DFT results

Fe3CoP2 (#26); r2SCAN meta-GGA; volume per atom 11 Å³/atom
ordered Sn0.25Ge0.75Se (#6); r2SCAN+rVV10; volume per atom 25 Å³/atom
NaZnBi (#62); r2SCAN+rVV10; volume per atom 25 Å³/atom
Ti2Rh9Zn (#123); r2SCAN meta-GGA; volume per atom 14 Å³/atom
Ba2CaTc2N6 (#12); r2SCAN meta-GGA; volume per atom 18 Å³/atom
CuRhZrS4 (#91); r2SCAN meta-GGA; volume per atom 19 Å³/atom
ordered Cs0.2K0.8H (#12); GGA-PBEsol; volume per atom 24 Å³/atom
Y6AsPSb4 (#65); r2SCAN-L; volume per atom 28 Å³/atom